First-principles data

Ca4NiZn3 [Pmm2] by DFT-r2SCAN (remark: metallic, and in good metals electrons carry most of the heat) → B/G 2.17, longitudinal speed of sound 4.14 km s⁻¹, shear-wave speed cs 2.21 km s⁻¹, mean sound velocity vm 2.47 km s⁻¹, TD 252 K, theoretical minimum κL 0.56 W/(m·K)
silicon triboride [Imma], Ga_Si center, 8h position, fractional coordinates 0, 0.15, 0.0 by r2SCAN with HSE06 band edges (remark: further charges may be stable) → transition level ε(−1/0) measured from the VBM 1.09 eV, transition level ε(−1/0) measured down from the CBM 1.09 eV
Ag8AuZn2 [C2/m] by DFT-r2SCAN → calculated band gap with SOC 0.00 eV
NiFeCl5 [C2/c] by r2SCAN+U+rVV10 → average Bader volume of Ni 10.2 Å3, average Bader volume of Fe 10.9 Å3, average Bader volume of Cl 28.4 Å3
calcium pyroniobate [Cmc2_1] by DFT-r2SCAN → powder SHG coefficient 4.97 pm/V, largest second-harmonic generation d coefficient for all-parallel polarisations 7.71 pm/V, Miller δ 0.128 pm/V
Al(100) (Fm-3m)/NaHoS2(10-14) (R-3m) interface by r2SCAN+rVV10 (remark: this method failed a lab check: work of separation) → interfacial work of separation 0.642 J/m2
TlHgAsS3 [Cmce] by r2SCAN+rVV10 → density-of-states mass of conduction electrons 0.61 m0, 300 K effective density of conduction-band states NC 1.2e+19 per cm³, energy separation between the two lowest conduction bands 0.31 eV, effective mass (holes) 1.5 m0, mh* (DOS) 2.1 m0, effective DOS Nv (T = 300 K) 7.9e+19 per cm³
InAl3P2Sb2 [Cmm2] by TASK → hole effective mass (harmonic mean over directions) 0.281 m0